Computed values

Compound, Space group, Functional, Remark, Result
Ca4Ta6O19, I23, DFT-r2SCAN, signs depend on the cell's orientation, nonlinear optical coefficient d14 -2.05 pm/V
Ga3AsSe3, Cm, DFT-r2SCAN, signs depend on the cell's orientation, nonlinear optical coefficient d32 -52.8 pm/V; nonlinear optical coefficient d11 41.5 pm/V; nonlinear optical coefficient d13 -35.2 pm/V; nonlinear optical coefficient d31 17.5 pm/V; nonlinear optical coefficient d12 -16.4 pm/V; nonlinear optical coefficient d33 9.83 pm/V
kuksite (Pb3Zn3(TeO6)(PO4)2), -, DFT-r2SCAN, signs depend on the cell's orientation, nonlinear optical coefficient d11 -3.92 pm/V
monoclinic gallium sesquisulfide, Cc, DFT-r2SCAN, signs depend on the cell's orientation, nonlinear optical coefficient d33 -18.6 pm/V; nonlinear optical coefficient d31 8.02 pm/V; nonlinear optical coefficient d32 5.81 pm/V; nonlinear optical coefficient d13 -1.82 pm/V; nonlinear optical coefficient d11 0.16 pm/V; nonlinear optical coefficient d12 -0.03 pm/V
SrLa2Te4, I-42d, DFT-r2SCAN, signs depend on the cell's orientation, nonlinear optical coefficient d14 12.9 pm/V
CaBi2HfO6, R3, DFT-r2SCAN, signs depend on the cell's orientation, nonlinear optical coefficient d31 6.97 pm/V; nonlinear optical coefficient d33 5.12 pm/V; nonlinear optical coefficient d22 2.75 pm/V; nonlinear optical coefficient d11 2.10 pm/V
GeSiON2, P21, DFT-r2SCAN, signs depend on the cell's orientation, nonlinear optical coefficient d22 2.66 pm/V; nonlinear optical coefficient d16 -1.84 pm/V; nonlinear optical coefficient d23 -1.06 pm/V; nonlinear optical coefficient d14 -0.14 pm/V
C6H8BKN4, Cmc21, DFT-r2SCAN, signs depend on the cell's orientation, nonlinear optical coefficient d33 0.55 pm/V; nonlinear optical coefficient d32 -0.12 pm/V; nonlinear optical coefficient d31 0.00 pm/V
ZnGaON, Pmc21, DFT-r2SCAN, signs depend on the cell's orientation, nonlinear optical coefficient d33 -7.79 pm/V; nonlinear optical coefficient d32 2.07 pm/V; nonlinear optical coefficient d31 0.01 pm/V
NaAlP2S6, Fdd2, DFT-r2SCAN, signs depend on the cell's orientation, nonlinear optical coefficient d33 3.89 pm/V; nonlinear optical coefficient d31 -2.55 pm/V; nonlinear optical coefficient d32 0.73 pm/V
lithium hydrazinium tetrafluoroberyllate, Pna21, DFT-r2SCAN, signs depend on the cell's orientation, nonlinear optical coefficient d33 -0.38 pm/V; nonlinear optical coefficient d32 -0.33 pm/V; nonlinear optical coefficient d31 -0.13 pm/V
Zr3SnO8, P-43m, DFT-r2SCAN, signs depend on the cell's orientation, nonlinear optical coefficient d14 -4.61 pm/V
PZT 60/40, R3m, DFT-r2SCAN, signs depend on the cell's orientation, nonlinear optical coefficient d33 -12.5 pm/V; nonlinear optical coefficient d22 6.58 pm/V; nonlinear optical coefficient d31 -2.87 pm/V